{"formula": "KPb2CeBr8", "sg": "P2/m, No. 10", "xc": "r2SCAN+U", "mean electron effective mass [electron masses]": 25.00}
{"formula": "C10H11N3O3", "sg": "P-1, No. 2", "xc": "r2SCAN+rVV10", "mean electron effective mass [electron masses]": 7.20}
{"formula": "GdCmV2O8", "sg": "I-4m2", "xc": "DFT (r2SCAN)", "mean electron effective mass [electron masses]": 1.20}
{"formula": "Ga6NP4As", "sg": "P3m1, No. 156", "xc": "hybrid DFT (HSE06)", "remark": "doubtful: the gap is so narrow that the bands may be inverted", "mean electron effective mass [electron masses]": 0.10}
{"formula": "lutetium(III) telluride", "sg": "Fddd, No. 70", "xc": "r2SCAN+rVV10", "mean electron effective mass [electron masses]": 0.31}
{"formula": "SrSc2ZrO6", "sg": "P-3m1, No. 164", "xc": "DFT (r2SCAN)", "mean electron effective mass [electron masses]": 1.09}
{"formula": "Er2CrS4", "sg": "Pca21, No. 29", "xc": "DFT (r2SCAN)", "mean electron effective mass [electron masses]": 0.64}
{"formula": "tetradymite-type Sb2Te2Se", "sg": "R-3m, No. 166", "xc": "r2SCAN+rVV10", "mean electron effective mass [electron masses]": 0.12}
{"formula": "scheelite-type barium tungstate", "sg": "I41/a, No. 88", "xc": "BLYP+U", "remark": "doubtful", "mean electron effective mass [electron masses]": 1.65}
{"formula": "SnSiGe4N8", "sg": "Pm, No. 6", "xc": "DFT (LDA)", "mean electron effective mass [electron masses]": 0.31}
{"formula": "Tl2HgSnTe4", "sg": "I-42m", "xc": "r2SCAN+rVV10", "mean electron effective mass [electron masses]": 0.16}
{"formula": "SrAl4Te7", "sg": "Pmn21, No. 31", "xc": "r2SCAN+rVV10", "mean electron effective mass [electron masses]": 0.47}
{"formula": "tristrontium tungstate", "sg": "C2/m, No. 12", "case": "-1% biaxial strain in the (010) plane", "xc": "DFT-PBEsol", "mean electron effective mass [electron masses]": 0.93}
{"formula": "Ag(NO3)2", "sg": "C2/c", "xc": "r2SCAN+rVV10", "mean electron effective mass [electron masses]": 1.70}
{"formula": "TlAg2PO4", "sg": "I222, No. 23", "xc": "DFT (r2SCAN)", "mean electron effective mass [electron masses]": 0.59}
{"formula": "Sc3BiS6", "sg": "P21/m, No. 11", "xc": "DFT (r2SCAN)", "mean electron effective mass [electron masses]": 1.20}
{"formula": "C13H12O3", "sg": "P21, No. 4", "xc": "r2SCAN+rVV10", "mean electron effective mass [electron masses]": 8.80}
{"formula": "In4PAs2Sb", "sg": "P-4m2, No. 115", "xc": "HISS", "mean electron effective mass [electron masses]": 0.05}
{"formula": "SrTi4(AsO4)6", "sg": "R-3, No. 148", "xc": "DFT (r2SCAN)", "mean electron effective mass [electron masses]": 9.60}
{"formula": "NH4ScAs2O7", "sg": "P21/c, No. 14", "xc": "DFT (r2SCAN)", "mean electron effective mass [electron masses]": 0.63}
{"formula": "CdAlPS", "sg": "R3m", "xc": "DFT (LDA)", "mean electron effective mass [electron masses]": 0.17}
{"formula": "Fr2HgF6", "sg": "Fm-3m, No. 225", "xc": "DFT (r2SCAN)", "mean electron effective mass [electron masses]": 9.40}
{"formula": "KNaYScS4", "sg": "P2/m, No. 10", "xc": "r2SCAN+D3(BJ)", "remark": "doubtful", "mean electron effective mass [electron masses]": 0.69}
{"formula": "CaThIBr5", "sg": "P1, No. 1", "xc": "r2SCAN+D4", "remark": "doubtful", "mean electron effective mass [electron masses]": 2.45}